Calculations on CaAgSeBr (space group R-3m) with DFT-LDA yield a calculated band gap of 1.57 eV.

Calculations on SnSbBS4 (space group P21) with hybrid DFT (HSE06) yield a calculated band gap of 2.20 eV.